{"compound": "amorphous Si42.86N57.14 (at.%)", "system": "interstitial sodium, site average", "method": "HSE06", "remark": "this method missed its lab check in oxides; a learned potential made the glass; only 1 of 6 sites gave a value", "vertical CTL (0 → +1) vs. VBM [eV]": 1.33, "EC − Et, vertical transition 0 → +1 [eV]": 2.85}
{"compound": "amorphous Ga40O60 (at.%)", "system": "chlorine on the oxygen site, site average", "method": "HSE06", "remark": "this method missed its lab check; a learned potential made the glass; only 1 of 6 sites gave a value", "vertical CTL (0 → +1) vs. VBM [eV]": 2.58, "EC − Et, vertical transition 0 → +1 [eV]": 1.14}
{"compound": "amorphous Ti33.33O66.67 (at.%)", "system": "interstitial fluorine, site average", "method": "HSE06", "remark": "this method missed its lab check; a learned potential made the glass; only 3 of 6 sites gave a value", "vertical CTL (0 → -1) vs. VBM [eV]": 2.60, "EC − Et, vertical transition 0 → -1 [eV]": 1.62}
{"compound": "amorphous La18.18Si18.18O63.64 (at.%)", "system": "interstitial magnesium, site average", "method": "HSE06", "remark": "this method missed its lab check; a learned potential made the glass", "vertical CTL (+1 → +2) vs. VBM [eV]": 2.96, "EC − Et, vertical transition +1 → +2 [eV]": 2.94, "vertical CTL (0 → +1) vs. VBM [eV]": 2.54, "EC − Et, vertical transition 0 → +1 [eV]": 3.23}
{"compound": "amorphous Si40N40O20 (at.%)", "system": "rhenium on the silicon site, site average", "method": "HSE06", "remark": "this method missed its lab check in oxides; a learned potential made the glass", "vertical CTL (+1 → 0) vs. VBM [eV]": 2.38, "EC − Et, vertical transition +1 → 0 [eV]": 2.40, "vertical CTL (0 → +1) vs. VBM [eV]": 0.56, "EC − Et, vertical transition 0 → +1 [eV]": 4.22, "vertical CTL (0 → -1) vs. VBM [eV]": 3.64, "EC − Et, vertical transition 0 → -1 [eV]": 1.05}
{"compound": "amorphous La2O3", "system": "In on La's site, mean over sites", "method": "HSE06", "remark": "this method missed its lab check; a learned potential made the glass; only 1 of 5 sites gave a value", "vertical CTL (0 → +1) vs. VBM [eV]": -0.28, "EC − Et, vertical transition 0 → +1 [eV]": 4.91, "vertical CTL (0 → -1) vs. VBM [eV]": 4.69, "EC − Et, vertical transition 0 → -1 [eV]": 0.12}